Calculated properties

According to r²SCAN, trigonal Ti6Ru3Os3AsP5 (P31m) has a unit-cell volume (Z = 1) of 251.6 Å³ and a volume per atom of 13.98 Å³.

At the PBEsol level, monoclinic LaAuInGa2 (C2) shows a cell volume V (10 atoms) of 215.9 Å³.

According to r2SCAN+U, monoclinic NiMnO(BO3) (Pc) has a unit cell volume of 267.4 Å³ and a number of atoms in the cell of 28.

At the r²SCAN level, L12 LaSn3 (Pm-3m) shows a unit cell volume (4 atoms) of 110.6 Å³.

According to r²SCAN, tetragonal Sc4TiN4 (I4/m) has a cell volume V (Z = 2) of 221.4 Å³ and a volume per atom of 12.30 Å³.

At the r²SCAN level, orthorhombic ErAlO3 (Cmcm) shows a cell volume V (Z = 4) of 198.6 Å³.

At the r²SCAN level, trigonal ordered Hf0.5Ti1.5CS (P3m1) shows a conventional cell volume of 104.7 Å³ and a number of atoms in the cell of 8.

According to WC, rhombohedral Sr2AgO2I (R-3m) has a unit cell volume (hexagonal axes, 18 atoms) of 433.2 Å³.

At the PET-OMAD-S (machine-learned potential) level, hexagonal Au6ZnGa (P-6m2) shows a unit cell volume of 131.0 Å³, a number of atoms in the cell of 8 and a volume per atom of 16.37 Å³.

According to PBEsol, tetragonal Cu2IrZn (P4/mmm) has a unit cell volume of 49.84 Å³ and a number of formula units Z of 1.

At the r²SCAN level, orthorhombic NaAgO (Cmme) shows a cell volume of 183.4 Å³ and a number of atoms in the cell of 12.

According to r2SCAN+U, monoclinic CuNiV4O12 (C2) has a cell volume (36 atoms) of 470.9 Å³.

At the r2SCAN+rVV10 level, CdInBr3 (Cmcm) shows a unit-cell volume of 591.6 Å³ and a number of atoms in the cell of 20.

According to PET-OMat-S (machine-learned potential), orthorhombic BaOsN3 (Pmc21) has a unit cell volume of 197.2 Å³, a number of formula units Z of 2 and a volume per atom of 19.72 Å³.

According to r²SCAN, monoclinic CaMnHf2Se6 (P2/m) has a volume of the unit cell (80 atoms) of 2022 Å³.

At the EAM (force field) level, trigonal Co2NiAl3 (P3m1) shows a cell volume V (6 atoms) of 82.56 Å³.